Computed values

* Sr$_3$La$_3$P$_3$Te$_2$Se (Cm): PBEsol formation energy -1.62 eV/atom
* PtAu$_2$In$_6$ (Immm): r2SCAN formation energy -0.42 eV/atom